{"compound": "AuAlTe2 (gold aluminum telluride)", "space_group": "I-42d", "system": "temperature: 600, bands: hse06, carriers: holes, doping: 19", "method": "phonons at Γ and the response to a field (r2SCAN+rVV10)", "ε_s (AMSET input)": 13.7, "effective phonon energy for polar optical scattering [meV]": 12}
{"compound": "Tb2Mn3CoSi4", "space_group": "C222", "method": "PBEsol+DMFT", "largest screened d-shell local moment in the paramagnetic phase [μB]": 1.926, "instantaneous d-shell moment (maximum over sites) [μB]": 2.566}
{"compound": "Ta-W-Mo compound Ta3W2Mo3", "space_group": "Pmmm", "system": "under biaxial strain of +1% in the (001) plane", "method": "DFT-r2SCAN", "cell volume per atom [Å³ per atom]": 17}
{"compound": "Sc3Pd2Cu", "space_group": "P-3m1", "method": "DFT-r2SCAN", "average atomic basin volume of scandium from Bader analysis [Å³]": 11.1, "average atomic basin volume of palladium from Bader analysis [Å³]": 25.6, "average atomic basin volume of copper from Bader analysis [Å³]": 21.0}
{"compound": "WS2 on GaTe", "method": "r2SCAN+rVV10 with HSE06 band edges", "remark": "this method failed a lab check: barrier for holes", "valence-band edge of GaTe above that of WS2 [eV]": 0.209}
{"compound": "BeZnTe2 (beryllium zinc telluride)", "space_group": "P-4m2", "system": "[001] axis strained by +1.5%, remaining dimensions unchanged", "method": "DFT-HSE06", "calculated smallest direct gap [eV]": 2.897}
{"compound": "Hf3Pd4Zn4", "space_group": "Immm", "method": "DFT-r2SCAN", "ε_1 at 633 nm": -6.0, "ε_2 at 633 nm": 16}
{"compound": "Co-Ni-Ga compound CoNi4Ga5", "space_group": "P4/mmm", "method": "r2SCAN+SOC", "spin part of the magnetisation [T]": 0.09}
{"compound": "Ba-Pt-Au compound BaPtAu3", "space_group": "P6_3/mmc", "method": "DFT-r2SCAN", "lightness in the CIE L*a*b* color space": 73, "CIE a*": 0.00, "b* value": 2, "C* value in CIELAB color space": 2}
{"compound": "Co1 F1 I1", "space_group": "P2_1/m", "method": "PBEsol+SOC", "calculated band gap [eV]": 0.0}
{"compound": "Hf2TiO6 (hafnium titanium oxide)", "space_group": "P4_2/mnm", "method": "r2SCAN+U", "calculated band gap [eV]": 3.2}
{"compound": "A15 Cr3Ir", "system": "(111) surface, outermost layer half a plane of Ir, subsurface 3 Cr", "method": "DFT-r2SCAN", "site-projected magnetic moment of the outermost Cr atoms [μB]": 3.21}